r²SCAN with HSE06 band edges gives Ba on the Ag site in Ag₂BaMgO₈V₂ [P-3, No. 147] (remark: further charges may be stable) an ε(+/0) − Ev of 3.54 eV and an Ec − ε(+/0) of 0.89 eV.

r²SCAN with HSE06 band edges predicts that a Mg dopant on a Lu site in β-Lu₂O₇Si₂ (remark: further charges may be stable) has an ε(0/-) − Ev of 1.60 eV and an Ec − ε(0/-) of 4.94 eV.

HSE06 gives O vacancy in RbZn2(HPO4)(PO4) [P-1] (site 2i at 0.15 0.61 0.88) (remark: further charges may be stable; From another starting structure this defect rearranged the whole cell, so a lower form exists, its energies are upper limits, and its levels may be wrong) an ε(2+/0) − Ev of 2.44 eV and an Ec − ε(2+/0) of 3.52 eV.

r²SCAN with HSE06 band edges predicts that Li on the Ca site in B₁₀CaH₄Li₄O₂₀ [Pnc2, No. 30] (remark: further charges may be stable) has an ε(0/-) − Ev of 1.97 eV and an Ec − ε(0/-) of 4.89 eV.